DFT results

[r²SCAN] ZrMnGe [Pnma, #62]: unit-cell volume = 204.7 Å³, number of formula units Z = 4